DFT results

formula, symmetry, system, theory, remark, result, measured
ordered Cd0.25Zn0.75Te, "R3m, no. 160", "neutral tellurium vacancy (V_{Te}) (site 1 of 4), pure-element reservoirs, 32-atom supercell", MACE-MPA-0 (machine-learned potential), -, ΔEf 2.7 eV, -
LaNbS4, I41/a, -, PBEsol0, -, theoretical smallest direct gap 2.804 eV, -
RuLi5O5, "C2/m, no. 12", -, DFT-r2SCAN, -, electron effective mass 3.40 mₑ, -
PdMoTi2, "P4/mmm, no. 123", -, EAM (force field), -, softest optical mode frequency at q = 0 (negative if unstable) 136.3 1/cm, -
hexagonal ZrO, P-62m, +3.6% shear strain between [0001] and [1-100], DFT-HSE06, -, softest optical mode frequency at q = 0 (negative if unstable) 193.8 1/cm, -
Au18Ba3Cs2, "R-3m, no. 166", -, r²SCAN+rVV10, -, E_form -0.4 eV/atom, -
YbSbO3, "R-3, no. 148", -, DFT-r2SCAN, -, magnitude of the spin contribution to the ytterbium magnetic moment in the presence of SOC 0.81 Bohr magnetons, -
Ge5Se4S, Cc, -, r²SCAN+rVV10, -, E_form -0.2 eV/atom, -
L12 Pd3Mn, "Pm-3m, no. 221", -, DFT-r2SCAN, -, d ln M/d ln V 0.26; bulk modulus under hydrostatic loading 162 GPa, -
Sn3Rh4ScLa2, "P-4m2, no. 115", -, DFT-r2SCAN, -, nearest-neighbour bond length d(Rh–Sn) 2.62 Å; nearest-neighbour bond length d(Sc–Rh) 2.70 Å; nearest-neighbour bond length d(La–Sn) 3.37 Å, -
Fm-3m VN(100)/P63/m PrBr3(10-11) Schottky contact, -, -, r²SCAN+rVV10 with HSE06 band edges, this method failed a lab check: a barrier's change between two metals on one substrate; 4f levels left out, n-type SBH 0.61 eV; p-type SBH 3.70 eV, -
Ba5SrTe6, C2/m, -, r²SCAN+rVV10, -, ΔE_hull 6 meV per atom; E_coh 4.44 eV/atom; density ρ 5.06 g cm⁻³; formation enthalpy with spin-orbit coupling -2.089 eV/atom, -
K2AsP2(011) surface, "Fddd, no. 70", against: InP, band alignment in G0W0 (on r²SCAN's bands), -, "surface ionization energy (G0W0) 4.03 eV; depth of the G0W0 quasiparticle conduction band edge below the vacuum level 1.96 eV; E_CBM − E_CBM(InP) for the most stable facet in G₀W₀ 2.58 eV; hole barrier height Φh from InP (G0W0, most stable facet) -1.95 eV; limiting band-offset barrier for carriers from InP (G₀W₀) -1.95 eV", -
Bi2Pd2Sr(010) surface, "P21/m, no. 11", Bi2Pd2Sr termination above Bi2Pd2Sr, r²SCAN+rVV10, -, vertical relaxation of surface strontium (negative towards the centre of the slab) -0.23 Å; vertical relaxation of surface bismuth (negative towards the centre of the slab) 0.30 Å, -
Zn12Pd5La2, "R-3m, no. 166", -, DFT-r2SCAN, -, principal EFG component Vzz at the La site 0.43 ×10²¹ V/m²; ηQ(La) 0.00; magnitude of the La quadrupole coupling constant 2.15 MHz; highest-frequency La NQR line 0.460 MHz, -
MnGeO2, "Cmc21, no. 36", -, r²SCAN+rVV10, -, max. atomic spin moment ms 4.375 Bohr magnetons, -
SrAu2Te2, I41/amd, -, r²SCAN+rVV10, -, hole effective mass in the ab plane 0.57 mₑ; effective mass of holes in the c direction 0.61 mₑ, -
AlSb(100) surface, "P42/mnm, no. 136", 18.7 Å slab, BLYP, -, CBM depth below vacuum 4.4 eV, "AlSb (zincblende, F-43m): surface electron affinity = 3.65 eV"
ErPdAl, P-62m, -, DFT-r2SCAN, -, g(EF) 0.63 per eV per atom, -
Ca2Pd15Ag2, R-3m, -, DFT-r2SCAN, -, absorptive part of the interband relative permittivity at 0.5 eV 86; absorptive part of the interband relative permittivity at 0.75 eV 59; absorptive part of the interband relative permittivity at 1 eV 45; absorptive part of the interband relative permittivity at 1.25 eV 31; absorptive part of the interband relative permittivity at 1.5 eV 23; absorptive part of the interband relative permittivity at 2 eV 16, -
La3RuN, Pnma, 99Ru Mössbauer spectrum, DFT-r2SCAN, -, isomer shift (IS) at the Ru site relative to Ru metal 0.16 mm/s; e²qQ for Ru -0.94 mm/s; principal EFG component Vzz at the Ru site -12.2 ×10²¹ V/m²; ηQ(Ru) 0.60, -
AmCsTe4, "P4/nbm, no. 125", -, r²SCAN+rVV10, -, per-atom electron population of the occupied Cs(5p) states 6.0; occupied Cs 5p band center relative to the Fermi level -8.76 eV; per-atom electron population of the occupied Am(6d) states 2.0; per-atom electron population of the occupied Am(5f) states 6.6; occupied Am 5f band center relative to the Fermi level -0.54 eV; per-atom electron population of the occupied Te(5s) states 1.8, -
CoFe2Se4, C2/m, dilute Cu solute, DFT-r2SCAN, it replaces Co; with a chemical potential of -0.36 eV for the replaced atom, dissolution energy from the elemental solute -0.02 eV, -
Bi3Sn2Sc, "Pm, no. 6", -, r²SCAN+rVV10, -, net magnetization 0.0 Bohr magnetons per atom, -
InCu2Mg2, "P4/mbm, no. 127", -, DFT-r2SCAN, -, plasma energy ħω_p 6.35 eV; root-mean-square Fermi velocity 10.4 ×10⁵ m/s; resistivity–mean free path product (ρλ) 13.4 ×10⁻¹⁶ Ω m²; minimum plasma frequency 5.83 eV; largest principal value of ωp 7.29 eV; resistivity × MFP along the best axis 10.6 ×10⁻¹⁶ Ω m², -
CdSb, "Pbca, no. 61", -, DFT-HSE06, -, E_form -0.1 eV/atom, "formation enthalpy = -14.4 kJ/mol, or -0.0746 eV/atom (298 K)"
C6H8BaN6O8, "P-1, no. 2", -, DFT-HSE06, -, theoretical energy band gap 6.0 eV, -
CoRh2Mo3, "P-6m2, no. 187", at 8 gigapascals, PET-OMat-S (machine-learned potential), without LO-TO splitting, ω_max(Γ) 263 1/cm, -
Nb2Mg3O8(111) surface, "C2/m, no. 12", a half-occupied layer of O termination above a half-occupied layer of O and Mg, DFT-r2SCAN, -, filled surface-state position with respect to the VB maximum 0.85 eV; mean of the two principal surface stresses (tension positive) 0.5 N/m, -
NaKS, "Pnma, no. 62", electron transport, HSE06 with spin–orbit coupling, -, thermopower at 300 K for a doping level of 1e+18 cm⁻³ -340 μV/K; thermopower at 300 K for a doping level of 1e+19 cm⁻³ -157 μV/K; thermopower at 300 K for a doping level of 1e+20 cm⁻³ -44 μV/K, -
La3Y2Ag3, Immm, -, DFT-r2SCAN, -, second-order elastic constant C11 68.8 GPa; second-order elastic constant C12 38.9 GPa; second-order elastic constant C13 40.9 GPa; second-order elastic constant C22 76.5 GPa; second-order elastic constant C23 28.4 GPa; second-order elastic constant C33 80.2 GPa, -
β-GaS, "P63/mmc, no. 194", fluorine-on-sulfur substitution (F_{S}), DD-RSH-CAM, -, (+/0) CTL above the VBM 1.48 eV; (+/0) CTL below the CBM 1.30 eV; (0/-) CTL above the VBM 1.67 eV; (0/-) CTL below the CBM 1.10 eV, -